Computed values

formula, space group, method, result
Ni1 Rh1 V6, "Pm-3, no. 200", r²SCAN, unit cell volume (8 atoms) 103.4 Å³
Ba3Ti2ZrO9, Amm2, SevenNet-l3i5 (machine-learned potential), unit cell volume (30 atoms) 421.3 Å³; volume per atom 14.04 Å³
Au1 Co1 S2, "P63/mmc, no. 194", r²SCAN, cell volume V (8 atoms) 134.6 Å³
Br2 Cl1 In1 Sr1, "P21/m, no. 11", PET-OMAD-S (machine-learned potential), unit cell volume 326.6 Å³; number of formula units Z 2
scandium chromate, "P-1, no. 2", r²SCAN+rVV10, cell volume 508.0 Å³; number of atoms in the cell 34; volume per atom 14.94 Å³
Bi1 Fe1 O6 Sb1 Sc1, "R3, no. 146", GGA-PBEsol, "unit cell volume (hexagonal axes, Z = 3) 391.6 Å³"
thallium fluoride, "Pm-3m, no. 221", GGA-PBEsol, volume of the unit cell 36.80 Å³; number of formula units Z 1
cubic vanadium nitride, -, vdW-DF-cx, cell volume V 68.73 Å³; number of atoms in the cell 8
Bi3 La3 Sb1 Y1, "Amm2, no. 38", GGA-PBEsol, unit cell volume (16 atoms) 537.0 Å³
Cd1 Fe1 O1 Te1, "Cmmm, no. 65", GGA-PBEsol, volume of the unit cell (Z = 2) 142.3 Å³; volume per atom 17.79 Å³
C4 Mg3 O12 Pb1, "R32, no. 155", r²SCAN, volume of the conventional unit cell (hexagonal axes) 633.6 Å³; number of formula units Z 3; volume per atom 10.56 Å³
Be1 Hg1 S2, "Pna21, no. 33", r²SCAN+rVV10, cell volume (Z = 4) 304.3 Å³; volume per atom 19.02 Å³
Cs1 Mn1 O4 Rb2, "I-4, no. 82", HSE, cell volume V 375.8 Å³; number of atoms in the cell 16
Li2AuIn, F-43m, r²SCAN, volume of the conventional unit cell 273.7 Å³; number of atoms in the cell 16; volume per atom 17.11 Å³
S1 Si1 Te1, "I212121, no. 24", B3LYP, volume of the conventional unit cell 371.4 Å³; number of formula units Z 4; volume per atom 30.95 Å³
Al1 N2 Sc1, "R3m, no. 160", PET-OMat-S+D3(BJ) (machine-learned potential), cell volume V (hexagonal axes) 148.4 Å³; number of formula units Z 3